Rh3Li2B2 (space group Pbam, #55) | r2SCAN | volume of the unit cell: 153.9 Å³ | number of atoms in the cell: 14 | volume per atom: 10.99 Å³
Bi4Au4Ca (space group I4/m, #87) | PET-OMat-S (machine-learned potential) | volume of the unit cell (18 atoms): 494.9 Å³
SnSb2O6 (space group C2/c, #15) | MACE-MPA-0 (machine-learned potential) | volume of the unit cell: 489.6 Å³ | number of atoms in the cell: 36
AlAuGeSe4 (space group I-4, #82) | r2SCAN | volume of the unit cell: 356.3 Å³ | number of atoms in the cell: 14 | volume per atom: 25.45 Å³
GaMg2B2 (space group P6_3/mmc, #194) | r2SCAN | volume of the unit cell: 132.6 Å³ | number of formula units Z: 2 | volume per atom: 13.26 Å³
AuKBr2 (space group P-3m1, #164) | PET-MAD-S 1.6 (machine-learned potential) | volume of the unit cell: 117.2 Å³ | number of formula units Z: 1
Sn8Fe7MgCu16Se32 (space group I-42m, #121) | r2SCAN | volume of the unit cell: 2959 Å³ | number of formula units Z: 2 | volume per atom: 23.12 Å³
CdHgBeTe3 (space group Imm2, #44) | PBEsol | volume of the unit cell (Z = 2): 357.9 Å³ | volume per atom: 29.83 Å³
MgGeO2 (space group P3m1, #156) | CHGNet 0.3.0 (machine-learned potential) | volume of the unit cell (Z = 2): 119.2 Å³
W8Nb2Ta (space group C2/m, #12) | PET-OMat-S (machine-learned potential) | volume of the unit cell: 366.5 Å³ | number of atoms in the cell: 22
Zn7Be5P8 (space group P-4m2, #115) | r2SCAN | volume of the unit cell (Z = 4): 1292 Å³
CoNi8 (space group I4/mmm) | EAM (force field) | volume of the unit cell (18 atoms): 196.7 Å³
SnSi5C4Ge2 (space group P3m1, #156) | PBE | volume of the unit cell: 179.3 Å³ | number of formula units Z: 1 | volume per atom: 14.94 Å³
Bi5Fe2O12 (space group C2/m) | r2SCAN+U | volume of the unit cell: 517.6 Å³ | number of formula units Z: 2
barium zirconate (space group I4/mcm, #140) | WC | volume of the unit cell (Z = 4): 293.8 Å³
Fe2CsO3Cl (space group P6_322, #182) | PBE | volume of the unit cell (Z = 2): 329.3 Å³ | volume per atom: 23.52 Å³